| formula | symmetry | theory | result |
|---|---|---|---|
| orthorhombic Na6BiH2Cl | Pmn21, No. 31 | DD-RSH-CAM with spin-orbit coupling | calculated band gap 2.45 eV |
| tetragonal BaCu2As2 (barium copper arsenide) | P4/nmm, No. 129 | r²SCAN | share of sunlight that a flat surface absorbs 51 %; plasmonic quality −ε1/ε2 at 555 nm 0.00; reflectance at 555 nm 28 %; transmittance of daylight through a film 10 nm thick 54 %; contrast of the reflectance between polarisations at 555 nm 16 points; ratio of the second-greatest to the greatest of the three principal plasma energies 1 |
| tetragonal CoMnO4 (cobalt manganese oxide) | I41md, No. 109 | r2SCAN+U | density 5.53 g/cm³; energy above competing phases 94 meV/atom |
| cubic Ca-Sn compound CaSn3 | Pm-3m, No. 221 | GGA-PBE | net moment 0.00 μB per atom |